DFT-r2SCAN predicts that MgZnPtO4 [Imma, No. 74] (at T = 600 K) has a median free path of the heat carriers of 76 nm, a median velocity of the phonons responsible for heat conduction of 3.1 km s⁻¹ and a thermal-conductivity-weighted median phonon lifetime of 22 ps.